Simulation summary

SevenNet-0 (machine-learned potential) run on VHfSe4 (P2/m, No. 10) (remark: doubtful: it includes the strain energy of another functional's geometry) finished: enthalpy of formation = -0.98 eV atom⁻¹
CCSD(T) embedded in RPA+ run on zircon-type HfSiO4, P_i diffusion, -1 charge state (remark: this method missed its lab check) finished: energy barrier to migration along [0 0 1] = 0.96 eV
r2SCAN run on willemite-type Zn2GeO4 finished: phonon free energy at 50 K = 68 meV/atom, phonon free energy at 100 K = 66 meV/atom, phonon free energy at 200 K = 55 meV/atom, phonon free energy at 298 K = 37 meV/atom, phonon free energy at 600 K = -54 meV/atom, phonon free energy at 1000 K = -230 meV/atom
r2SCAN run on Nb5Ge3B (P6_3/mcm, No. 193) finished: CIELAB lightness L* = 78, a* = 1, b* value = 4, CIELAB chroma C* = 4
optB88-vdW run on Ga2AlNO7 (Cm, No. 8) (remark: doubtful: it includes the strain energy of another functional's geometry) finished: enthalpy of formation = -1.72 eV atom⁻¹
PET-MAD-S 1.6 (machine-learned potential) run on Bi2Zn2RbCs (P4mm, No. 99) finished: modulus of rigidity (Hill average) = 8.53 GPa, VRH Young's modulus = 21.40 GPa, elastic stiffness c11 = 35.37 GPa, elastic stiffness c12 = 7.42 GPa, elastic stiffness c13 = 9.06 GPa, elastic stiffness c33 = 16.41 GPa
MACE-MPA-0+D3(BJ) (machine-learned potential) run on chalcopyrite SnCdAs2, -0.8% isotropic strain within the (110) plane finished: lowest ω_opt(Γ) (< 0 if imaginary) = 22.55 cm^-1
r2SCAN run on HfRh2Ge (Cmcm, No. 63) finished: EFG tensor eigenvalue Vzz for Rh = 6.87 ×10²¹ V/m², η of the EFG at Rh = 0.44, EFG tensor eigenvalue Vzz for Hf = 15.7 ×10²¹ V/m², η of the EFG at Hf = 0.52, absolute value of the nuclear quadrupole coupling constant of hafnium = 1280 MHz, highest zero-field quadrupole resonance frequency of the Hf nuclei = 266 MHz
r2SCAN run on SnPdCu (I4/mmm, No. 139) finished: V/N = 16.6 Å3/atom
r2SCAN run on Ca2AuGa3 (Cm) finished: R(450 nm) = 57 %, R(550 nm) = 57 %, R(633 nm) = 56 %, R(650 nm) = 56 %
HSE06 run on Al4Ga2O9 (P-3c1, No. 165), temperature: 300 finished: κph at 300 K along the most thermally conductive direction, from the BTE at the HSE06 level = 17.13 W/m·K, κL,avg (300 K, isotopically pure, BTE, HSE06) = 15.45 W/m·K, four-phonon scattering fraction for heat-carrying phonons at 300 K (BTE, HSE06) = 3.4 %, HSE06 BTE mean free path Λ50 at 50% thermal conductivity accumulation at 300 K = 81.4 nm, κ_lat (a axis, 300 K, HSE06 BTE) = 14.38 W/m·K, phononic thermal conductivity κph parallel to the crystallographic b axis at 300 K from the BTE at the HSE06 level = 14.38 W/m·K
r2SCAN run on YPdPtIn (P-3m1) finished: unscreened free-carrier plasma energy ħω_p = 4.77 eV, smallest eigenvalue of the unscreened plasma frequency tensor = 3.64 eV, energy of the lowest plasmon mode = 12.04 eV, Q_LSP (−ε′/ε″) at 633 nm = 0.36, αs (opaque sample) = 38 %, T_vis of a 10 nm film = 39 %
revM11 run on Cu2GaScO4 (P-3m1, No. 164), 1:1 superlattice finished: theoretical electronic band gap = 8.69 eV
r2SCAN run on Ga3Ni2Mg (Cmcm, No. 63) finished: Ni 3d orbital occupancy per atom = 8.9, occupied Ni 3d band centre relative to EF = -2.28 eV, Ga 4s orbital occupancy per atom = 1.2, occupied Ga 4s band centre relative to EF = -6.89 eV, Ga 4p orbital occupancy per atom = 2.4, occupied Ga 4p band centre relative to EF = -3.95 eV
r²SCAN with HSE06 band edges run on ZnCu2SiTe3S (Cm, No. 8), F_Te defect, Wyckoff position 2a at (0.62, 0, 0.21), chemical potentials most favourable to the defect finished: midgap formation energy = 1.56 eV
LDA run on Nb3MoAl4 (P-1) (remark: doubtful: it includes the strain energy of another functional's geometry) finished: ΔE relative to the I4mm configuration = 2.562 meV/atom
r²SCAN+rVV10 run on MgB2F8 (C2/m, No. 12) finished: B/G = 1.04, speed of longitudinal sound waves = 4.58 km/s, transverse sound velocity = 2.97 km/s, Debye sound velocity vD = 3.26 km/s, T_Debye = 436 K, minimum lattice thermal conductivity = 1.2 W/m·K
HISS run on Al6Zn6ErY2 (Fmmm, No. 69) finished: theoretical electronic band gap = 0.00 eV
r2SCAN run on FeB2 (210) (Pnma, No. 62), spin-restricted finished: work function = 4.60 eV
r2SCAN run on Ca2TiO4 (Pbam) finished: enthalpy of formation = -3.36 eV atom⁻¹
r²SCAN+rVV10 run on AlGaCu2Te4 (I-4, No. 82), calculated at 300 K finished: ω at 50% κph accumulation = 32 cm^-1, ω at 90% κph accumulation = 73 cm^-1
r2SCAN run on Pt9Ni2Fe (P4/mmm, No. 123) finished: V/N = 14.4 Å3/atom
r²SCAN+rVV10 run on K2BrCl (R-3m) finished: absolute value of the nuclear quadrupole coupling constant of bromine = 9.69 MHz, highest zero-field quadrupole resonance frequency of the Br nuclei = 4.84 MHz, EFG tensor eigenvalue Vzz for Cl = -0.51 ×10²¹ V/m², η of the EFG at Cl = 0.00, absolute value of the nuclear quadrupole coupling constant of chlorine = 1.02 MHz, highest zero-field quadrupole resonance frequency of the Cl nuclei = 0.509 MHz
PET-MAD-S 1.6+D3(BJ) (machine-learned potential) run on rhombohedral Se (R-3, No. 148), at 2 GPa finished: lowest ω_opt(Γ) (< 0 if imaginary) = 77.55 cm^-1